First-principles data

Within r²SCAN, NaBa6 (P-1) is found to have a cell volume of 445.2 Å³ and a number of atoms in the cell of 7.